At the r²SCAN level, Zn₃AgSc₄ [No. 123] shows an elastic shear modulus of 45.0 GPa, a Young's modulus of elasticity of 114 GPa, a Poisson coefficient of 0.27, a mass density of 5.33 g cm⁻³, a K of 83.8 GPa and a universal anisotropic index of 1.3.
According to r²SCAN, Al₂GaPtSc₃Ge₂ [No. 38] has a density of states at the Fermi level of 0.46 per eV per atom.
At the r²SCAN level, ZnAl2O4 spinel [Fd-3m] shows an rms vibrational amplitude of zinc along a single axis at T = 298 K of 0.064 Å, an rms vibrational amplitude of aluminum along a single axis at T = 298 K of 0.057 Å and an rms vibrational amplitude of oxygen along a single axis at T = 298 K of 0.061 Å.
According to r2SCAN+rVV10 with HSE06 band edges, an orthorhombic Fe₃Al₂Si₄(010)/cubic CdS(110) stack (remark: this method failed a lab check: a barrier's change between two metals on one substrate) has a φBn of -0.04 eV and a φBp of 2.15 eV.
According to WC, a neutral sulfur vacancy defect (v_{S}) (site 1 of 2) in Zn₆S₃Se₂Te [No. 21] (24-atom supercell, referenced to the pure elements) (remark: doubtful: it includes the strain energy of another functional's geometry) has a formation energy of 3.73 eV.
At the r2SCAN with HSE06 band edges level, a lithium-for-zinc substitution (Li_{Zn}) in V₂Zn₄O₉ [No. 4] (2a (0.26, 0.38, 0.74), allowed μi giving the lowest defect ΔHf) shows a formation energy (charge +1, Fermi level at VBM) of 1.61 eV, a formation energy (charge 0, Fermi level at VBM) of 1.92 eV and a formation energy (charge -1, Fermi level at VBM) of 2.77 eV.
At the r²SCAN level, the (001) surface of Y2Pd5Si2 [P4/mmm] (ending in half a plane of Y over Si) shows a specific surface energy of 1.72 J m⁻².
According to r2SCAN and PBEsol+U, Fe₂BaS₃ [No. 6] has a stiffness coefficient c46 of 0.7 GPa.
According to r2SCAN+rVV10, PtO2 [Cmce] has a volume of 11.9 Å³/atom.
At the r2SCAN with HSE06 band edges level, a copper interstitial defect (Cuᵢ) in w-BN shows a zero-phonon line for hole capture in charge state 0 of 4.81 eV, a Franck–Condon relaxation energy on hole trapping by the 0 charge state of 0.41 eV, an average phonon energy ⟨ħω⟩ for hole trapping at a defect of charge 0 of 131 meV, a lower limit of the Huang-Rhys parameter for hole capture at q = 0 of 3.1, a classical energy barrier for hole capture by multiphonon emission at charge 0 of 11.89 eV and an emission peak energy for radiative hole capture in charge state 0 of 4.41 eV.
At the r²SCAN level, the MgPd–a-SiO₂ interface (remark: a learned potential made the glass) shows an eWF of 3.50 eV, an electrode work function (WF) after interface cleavage of 3.43 eV and an unrelaxed work of separation of 1.17 J m⁻².
According to PET-OMat-S (machine-learned potential), Sc3GeTe2 [C2/c] has a volume of 24.2 Å³/atom.
At the r²SCAN level, Th3P4-type La₃S₄ shows an elastic shear modulus of 26.4 GPa, a Young's modulus of elasticity of 71.4 GPa, a Poisson coefficient of 0.35, a mass density of 5.39 g cm⁻³, a K of 78.9 GPa and a universal anisotropic index of 0.04. Experimentally, La3S4 (I-43d) has a density of 5.44 g/cm³ (x-ray) and a bulk modulus of 74 GPa.
At the r²SCAN level, the (100) surface of Y3Pd20P6 [Fm-3m] (ending in half a plane of Pd over 4 Pd and P) shows an electron work function of 4.43 eV.
According to r2SCAN+rVV10, amorphous SiO2-La2O3 (molar ratio 94.7:5.3) (remark: a learned potential made the glass; the cells have voids; this method failed its lab check; its conductivities tend to be low) has a κAF at 100 K of 0.429 W/(m K), a κAF at 150 K of 0.590 W/(m K), a κAF at 200 K of 0.704 W/(m K), a κAF at 250 K of 0.787 W/(m K), a κAF at 400 K of 0.937 W/(m K) and a κAF at 500 K of 0.993 W/(m K).
At the r²SCAN level, Co₁₀NbB₃ [No. 225] shows a saturation magnetisation μ_0M_s of 0.90 T and a spin polarization at the Fermi level of -25 %.